With r2SCAN, we obtain for ScRuSi (space group Pnma) an electrical resistivity due to phonon scattering at 300 K in the direction of highest conductivity, calculated with r²SCAN of 44.20 μΩ·cm, a maximum-to-minimum directional resistivity ratio from the r²SCAN functional of 2.94, a Ziman resistivity ρe-ph at T = 77 K (r²SCAN) of 8.92 μΩ·cm, a phonon-limited (1/ρ)(dρ/dT) at T = 300 K from r2SCAN of 0.378 % per K, a r2SCAN Drude scattering time τ at 300 K of 6.7 fs and an intraband plasma energy at the r2SCAN level of 3.31 eV.
Calculations on SrC6H (space group P-6m2) with r2SCAN yield an electrical resistivity due to phonon scattering at 300 K in the direction of highest conductivity, calculated with r²SCAN of 7.06 μΩ·cm, a maximum-to-minimum directional resistivity ratio from the r²SCAN functional of 26.40, a Ziman resistivity ρe-ph at T = 77 K (r²SCAN) of 1.26 μΩ·cm, a phonon-limited (1/ρ)(dρ/dT) at T = 300 K from r2SCAN of 0.588 % per K, a r2SCAN Drude scattering time τ at 300 K of 22.8 fs and an intraband plasma energy at the r2SCAN level of 4.54 eV.